When Fe substituting for Cu in CuInCrS4 (Imma) (1 in 4) is calculated with DFT-r2SCAN, the substitution energy E_sub is -0.95 eV.
We ran DFT-r2SCAN on scandium monoselenide (P63/mmc) and found that its ε_2 at 0.5 eV excluding the intraband (Drude) term is 13, its ε_2 at 0.75 eV excluding the intraband (Drude) term is 25, its ε_2 at 1 eV excluding the intraband (Drude) term is 28, its ε_2 at 1.25 eV excluding the intraband (Drude) term is 14, its ε_2 at 1.5 eV excluding the intraband (Drude) term is 12 and its ε_2 at 2 eV excluding the intraband (Drude) term is 11.
When Zr8VSn2 (Immm) is calculated with DFT-r2SCAN, the V/N is 22.1 Å³ per atom.
We ran DFT-r2SCAN on the (21-31) Hf3Nb2Ga3 surface (P63/mcm) and found that its vacuum work function is 4.13 eV.
We ran DFT-r2SCAN on V2Ru2Ge (I4/mmm) and found that its r2SCAN electron-phonon resistivity at 300 K in the lowest-resistivity direction is 25.14 uOhm cm, its r2SCAN electrical resistivity anisotropy ratio (max/min) is 4.64, its phonon-limited resistivity at 77 K from the Ziman formula (r2SCAN) is 3.95 uOhm cm, its relative temperature coefficient of the electron-phonon resistivity, d(ln ρ)/dT, at 300 K is 0.383 % per K, its Drude relaxation time at 300 K (r2SCAN) is 11.0 fs and its ħω_p (r²SCAN) is 3.62 eV.
We ran DFT-r2SCAN on Mo3Mn3B4 (Amm2) and found that its elastic constant C44 is 168 GPa, its elastic constant C55 is 209 GPa and its elastic constant C66 is 236 GPa.
We ran r2SCAN+rVV10 on Rb2NaZnCl5 (Cmc21) and found that its DOS effective mass m_d* of the conduction band is 0.62 m_0, its effective density of states in the conduction band at 300 K is 1.2e+19 cm⁻³, its energy offset of the second conduction band from the first is 0.31 eV, its m_h* is 3.7 m_0, its hole density-of-states effective mass is 5.9 m_0 and its N_V (300 K) is 3.6e+20 cm⁻³.
When Ru(0001) [P63/mmc] on an AgCuS(001) [Cmcm] substrate is calculated with r2SCAN+rVV10, the shortest nearest-neighbour distance across the interface is 2.35 Å and the interface dipole is 0.66 eV.
We ran SevenNet-0 (machine-learned potential) on Fe2Ge4SeTe5 (C2/m) and found that its V/N is 22.9 Å³ per atom.
We ran r2SCAN with HSE06 band edges on a Cd interstitial in Cd3ZnO4 (Pmn21) (remark: further charges may be stable) and found that its (2+/+) CTL above the VBM is 1.26 eV, its (2+/+) CTL below the CBM is 0.05 eV, its (+/0) CTL above the VBM is 1.29 eV and its (+/0) CTL below the CBM is 0.01 eV.
When the (110) La2MgSi2 surface (P4/mbm) is calculated with DFT-r2SCAN (remark: on (110), nearest to Mg and Si), the energy of dissociatively adsorbed CO2 with adjacent fragments, using the r²SCAN functional is -4.37 eV.
When Nb2Fe3Al (P63/mmc) is calculated with DFT-r2SCAN, the electric field gradient V_zz at Nb is -0.24 ×10²¹ V/m², the EFG asymmetry (Nb) is 0.00, the magnitude of C_Q(Nb) is 1.84 MHz, the highest Nb NQR frequency is 0.307 MHz, the electric field gradient V_zz at Fe is -4.08 ×10²¹ V/m² and the EFG asymmetry (Fe) is 0.03.
When BaCa2MgO (P4/mmm) is calculated with DFT-PBEsol, the lowest zone-centre optic mode frequency (negative when imaginary) is 85.74 cm⁻¹.
We ran DFT-r2SCAN on the (11-22) aluminium phosphite surface (P63/m) (top layer H, then 2 O (out of PO3), Al2HPO2 (out of Al2HP2O2), O, P (out of Al2HP2O2), PO (out of PO3), H and 2 O) and found that its E − E_VBM of occupied surface states is 0.55 eV, its depth of empty surface states below the conduction band minimum is 0.41 eV and its tensile surface stress τ averaged over in-plane directions is 0.4 N/m.
When K2PbPuS4 (P2/m) is calculated with r2SCAN+rVV10, the maximum spin moment within an atomic sphere is 4.09 μ_B.
We ran r2SCAN+rVV10 on ScAl3(100) [Pm-3m] on an AgAlS2(101) [I-42d] substrate and found that its shortest nearest-neighbour distance across the interface is 2.31 Å and its interface dipole is -0.32 eV.
We ran DFT-r2SCAN on Y3CBi (Cmcm) and found that its √⟨v_F²⟩ is 2.52 ×10⁵ m/s.
When a Zn-on-Ti antisite in double perovskite lanthanum zinc titanate is calculated with r2SCAN with HSE06 band edges, the no. of unpaired e⁻ (charge 0) is 2, the no. of unpaired e⁻ (charge -1) is 1 and the no. of unpaired e⁻ (charge -2) is 0.00.
When non-crystalline Hf–Sr–O–N (32.7 at.% Hf, 3.6 at.% Sr, 52.8 at.% O and 10.8 at.% N) is calculated with r2SCAN+rVV10 (remark: a learned potential made the glass), the mass density (ρ) is 9.043 g cm⁻³, the modulus of elasticity in tension is 132.699 GPa, the mean cation coordination number is 6.208, the average bond distance is 2.176 Å and the energy of formation ΔE_f is -3.329 eV atom⁻¹.
When In2AlGaS4 (Cm) is calculated with PET-MAD-S 1.6 (machine-learned potential), the Voigt–Reuss–Hill shear modulus is 20.00 GPa, the modulus of elasticity (Hill average) is 50.21 GPa, the maximum zone-centre phonon frequency ω_max of the modelled cell is 462.7 cm⁻¹, the InAlS2–InGaS2 mixing energy (Ima2 endmembers as reference) is 2.021 meV per atom, the Poisson's ratio (Voigt–Reuss–Hill average) is 0.255 and the isotropic aggregate V_P is 3.956 km s⁻¹.
When Na3Mg2TcO6 (C2/m) is calculated with DFT-HSE06, the theoretical smallest valence-to-conduction band separation at the same k-point is 1.62 eV.
We ran DFT-r2SCAN on La2Pt8Si (Amm2) and found that its La 5d projected DOS at the Fermi level (states/eV per La atom) is 0.31, its La 4f projected DOS at the Fermi level (states/eV per La atom) is 0.045, its Pt 5d projected DOS at the Fermi level (states/eV per Pt atom) is 0.34 and its Si 3p projected DOS at the Fermi level (states/eV per Si atom) is 0.27.
When ScZr4Te8 (R-3m) is calculated with r2SCAN+rVV10, the shear modulus is 31 GPa and the modulus of elasticity in tension is 77 GPa.
When SrLaON (R3m) (at 600 K) is calculated with DFT-r2SCAN, the a-axis lattice thermal conductivity is 3.1 W m-1 K-1, the b-axis lattice thermal conductivity is 3.1 W m-1 K-1 and the c-axis lattice thermal conductivity is 2.1 W m-1 K-1.